GGA-PBEsol predicts that Pb2Mg2Sn2Te3Se3 [Pm] (1 + 1 superlattice) has an average distance between Te and its 6 nearest neighbours of 3.065 Å and an average distance between Se and its 6 nearest neighbours of 3.049 Å. r2SCAN with HSE06 band edges predicts that a F-for-O substitution in β-silver metavanadate [Cm] (2a position, fractional coordinates 0.29, 0, 0.62, equilibrated with the crystal's decomposition phases) (remark: further charges may be stable) has a charge-state +1 formation energy (E_F at the VB maximum) of -1.16 eV and a charge-state 0 formation energy (E_F at the VB maximum) of 0.44 eV. r2SCAN+rVV10 predicts that In₂Se₅ [Cc] (remark: without LO-TO splitting) has a highest optical phonon frequency at Γ of 250 cm^-1. r2SCAN+rVV10 predicts that CdZn₂As₂ [P4₂/nmc] has a ΔH_f of -0.18 eV atom⁻¹. r2SCAN+U predicts that MnFe₃V₂(PO₄)₆ [P1] has a number of electrons in occupied 3p states per P atom of 1.0, an occupied P 3p band center relative to the valence band maximum of -5.87 eV, a number of electrons in occupied 2p states per O atom of 5.1 and an occupied O 2p band center relative to the valence band maximum of -3.66 eV. r2SCAN, against HSE06's band edges predicts that P on S's site in Ag3AsS4 [Pmn21] has a donor ionisation energy (E_C − E_D) of 1.07 eV, an ionization energy of the deepest defect level, measured from the nearer band edge of 0.50 eV and an acceptor transition level of the dopant relative to the valence-band maximum of 1.11 eV. r²SCAN predicts that InGa₂N₂As [Imm2] has a frequency of the lowest Γ-point optical mode (negative values denote imaginary frequencies) of 70.15 cm^-1. r2SCAN+rVV10 with HSE06 band edges predicts that the cubic BaZrO₃(110)/tetragonal CuInSe₂(110) interface has a barrier height for holes going from BaZrO₃ to CuInSe₂ of -2.55 eV and a barrier height for electrons going from CuInSe₂ to BaZrO₃ of 1.39 eV. r2SCAN+U gives sodium hexachlorotitanate(III) (Na₃TiCl₆) [P2₁/c] a ΔH_f of -2.01 eV atom⁻¹. r²SCAN gives Hf₃Zr₂NbN₆ [C2/m] a magnetic moment per atom of 0.00 μB/atom. r2SCAN+D3(BJ) gives ordered SnTe₁.₅S₀.₅ [Fmm2] a ΔH_f of -0.20 eV atom⁻¹. r2SCAN+rVV10 predicts that BaSn₃ [P6₃/mmc] has a ΔH_f of -0.54 eV atom⁻¹. As measured, BaSn3 (P63/mmc) has a formation enthalpy of -194.6 kJ/mol. r2SCAN+U predicts that Li6CuB4O10 [P-1] has a B–O nearest-neighbor distance of 1.34 Å, a Li–O nearest-neighbor distance of 1.89 Å and a Cu–O nearest-neighbor distance of 1.95 Å. r2SCAN+rVV10 gives Ca₂Au₂Sb [Immm] (remark: metallic, and in good metals electrons carry most of the heat) a ratio of bulk to shear moduli (K/G) of 4.91, a v_l of 3.14 km/s, a transverse elastic wave velocity v_t of 1.26 km/s, a mean acoustic wave velocity of 1.42 km/s, a Debye temperature of 146 K and a minimum lattice thermal conductivity of 0.37 W/m-K. HSE gives BiCuIO6 [C2/c] a maximum absolute site-projected moment within Cu spheres of 0.77 μB. r2SCAN+rVV10 gives Sr₂PdAu₃Bi₄ [P4̄m2] a ΔH_f of -0.49 eV atom⁻¹. GGA-PBEsol predicts that RbMgAgTe2 [I-4m2] has a C33 of 36.08 GPa, a C44 of 8.02 GPa, a Poisson's ratio (Hill) of 0.299, a polycrystalline longitudinal sound velocity of 2.724 km/s, a shear sound speed (polycrystalline) of 1.459 km/s and a θ_D from elastic constants of 154.8 K. r²SCAN gives Tm₃B₅O₁₂ [Pmna] an electron effective mass along [010] of 1.3 m₀, a m_e*[100] of 1.3 m₀ and an electron effective mass along the c axis of 1.6 m₀. r²SCAN predicts that Mg₂NiCu [Fm3̄m] has a plasma energy of 7.24 eV, a root mean square (RMS) electron velocity on the Fermi surface of 8.45 ×10⁵ m/s and a figure of merit ρ_0λ of 8.05 ×10⁻¹⁶ Ω m². r²SCAN predicts that Sc6ZnP2Se3 [C2/m] has a Sc 3d contribution to N(E_F) in states per eV per Sc atom of 0.53, a Zn 3d contribution to N(E_F) in states per eV per Zn atom of 0.009, a P 3p contribution to N(E_F) in states per eV per P atom of 0.055 and a Se 4p contribution to N(E_F) in states per eV per Se atom of 0.073. r²SCAN gives Ca2Rh3Ir3B4 [P2/m] an average Bader charge of Ca of 1.39 e, an average Bader charge of Rh of -0.36 e, an average Bader charge of Ir of -0.59 e and an average Bader charge of B of 0.02 e. HISS gives TiZrCrMo₃ [R3m] a frequency of the lowest Γ-point optical mode (negative values denote imaginary frequencies) of 174.7 cm^-1. r²SCAN gives B on Si's site next to a vacancy of N in β-Si3N4 [P63/m] (remark: B_Si–v_N(-2) has rearranged away from the named sites) a charge-state transition level (0/2-) referenced to the VBM of 4.05 eV. r²SCAN gives CdTh(PO₄)₂ [P1̄] a calculated band gap of 4.81 eV.